DFT results

[r2SCAN meta-GGA] ScNaTe₂ (space group R3̄m, rhombohedral): unit cell volume (hexagonal axes, Z = 3) = 347.8 Å³
[LAK] PbFCl-type zirconium oxysulfide: unit cell volume = 85.15 Å³, number of formula units Z = 2
[GGA-PBE] NiPdSi₂ (space group Pmn2₁, orthorhombic): unit cell volume = 109.7 Å³, number of formula units Z = 2, volume per atom = 13.71 Å³
[r2SCAN meta-GGA] ZnCd₄S₂Te₃ (space group R3m, rhombohedral): unit cell volume (hexagonal axes, 30 atoms) = 892.6 Å³
[rMS-RPBEl] ScTiCu₄SiAl (space group P4/mmm, tetragonal): unit cell volume = 110.1 Å³, number of formula units Z = 1, volume per atom = 13.76 Å³
[GGA-PBEsol] antifluorite rubidium oxide: cell volume = 299.2 Å³, number of formula units Z = 4
[MACE-MPA-0+D3(BJ) (machine-learned potential)] Bi₂CuNaO₂S₂ (space group P4̄m2, tetragonal): conventional cell volume = 134.5 Å³, number of formula units Z = 1
[SevenNet-l3i5+D3(BJ) (machine-learned potential)] titanium orthosilicate (space group R3̄m, rhombohedral): cell volume V (hexagonal axes) = 736.5 Å³, number of formula units Z = 6
[r2SCAN meta-GGA] Cu2CdSnTe4 (space group I-42m): unit cell volume = 481.5 Å³, number of formula units Z = 2
[r2SCAN+rVV10] NbCaN₂ (space group R3̄m, rhombohedral): cell volume V (hexagonal axes) = 144.1 Å³, number of atoms in the cell = 12
[SCAN] ordered Ga₀.₅Al₀.₅P (space group P3m1, trigonal): unit cell volume (4 atoms) = 81.30 Å³
[r2SCAN meta-GGA] Mn₃Gd₄O₁₂ (space group P1̄, triclinic): unit cell volume (19 atoms) = 217.2 Å³